{"formula": "MnFeCo2", "sg": "P4/mmm", "xc": "DFT (r2SCAN)", "volume of the unit cell [Å³]": 45.92, "number of atoms in the cell": 4}
{"formula": "Rh₃La₄Ge", "sg": "Pmm2, orthorhombic", "xc": "DFT (r2SCAN)", "unit cell volume [Å³]": 196.2, "number of formula units Z": 1}
{"formula": "CF₄", "sg": "I4̄3m, cubic", "xc": "optB86b-vdW", "unit cell volume (Z = 2) [Å³]": 144.2}
{"formula": "KTaS3", "sg": "P63mc", "xc": "r²SCAN+rVV10", "unit cell volume (10 atoms) [Å³]": 248.0}